DFT results

Crystal  Space group  System  Theory  Result
NaLi2P  Fm-3m  -  r2SCAN+rVV10, at 300 K with vibrations  r2SCAN volume at 300 K including vibrational effects 15.47 Å³ per atom
KCaBr3(010)  Pnma  KBr termination above Br and, on the other side, Br termination above Ca  r2SCAN+rVV10  average surface energy 0.31 J/m^2; mean tensile surface stress averaged over in-plane directions 0.2 N/m